formula, space group, case, theory, result
CuZrP2, No. 129, under 3 GPa, HSE06, volume 15 Å³ per atom
Sc(Ru0.75Mn0.25)2, No. 194, randomly mixed alloy, r2SCAN, volume 16 Å³ per atom
UTe2Br2, No. 12, -, r2SCAN+rVV10, hole density of states mass 3.4 m_e; effective density of valence states at 300 K 1.6e+20 per cm³; distance to the next valence band of its spin 0.13 eV
"rhombohedral CdCl2(0001) on β-TeO3(0001), lattice match 2", -, -, r2SCAN+rVV10, work of separation 0.210 J/m²; shortest distance across 2.83 Å; interface dipole -0.375 eV